First-principles data

formula  symmetry  method  remark  result
MoNCl  C2/m  vdW-DF-cx  -  magnetic moment 0.00 μB per formula unit
YCo2P2  P4/nmm  DFT-HSE06  -  net moment 0.94 μB/formula unit
Ca12Ni2Zn3  I4/mmm  DFT-r2SCAN  -  net magnetic moment 0.00 μB per formula unit
AuCrSe2  R3m  DFT-HSE06  other calculations of this phase find no net moment  M_tot 3.0 μB per formula unit
rock-salt CrN  Fm-3m  LDA (VWN)  not the ground state  total spin moment per formula unit 1.48 μB
Zr₇N₈  #63  DFT-r2SCAN  -  M_tot 0.00 μB per formula unit
BaCu₂V₂O₈  #2  r²SCAN+U  -  total magnetic moment 0.00 μB/formula unit
δ-NiIn  -  DFT-r2SCAN  -  total magnetic moment 0.00 μB per formula unit
PtAs2  Pa-3  rev-vdW-DF2  -  M_tot 0.00 μB per formula unit
CuTeCl₅  #5  r²SCAN+U+rVV10  -  total magnetic moment 0.00 μB per formula unit
CdMnTi₂O₆  #146  LDA+U  another spin order may be lower  magnetic moment 5.0 μB per formula unit
Sr₂Cu(BO₃)₂  #12  r²SCAN+U  -  magnetic moment per formula unit 0.00 μB
WP  #187  DFT-r2SCAN  -  magnetic moment 0.00 μB per formula unit
K2MnCl4Br2  I4/mmm  DFT (LDA)  another spin order may be lower  magnetic moment 3.00 μB/formula unit
Nb₉PS₈  #187  DFT-r2SCAN  -  magnetic moment 0.00 μB/formula unit
BeHAsO₄·H₂O  #1  r²SCAN+rVV10  -  magnetic moment 0.00 μB/formula unit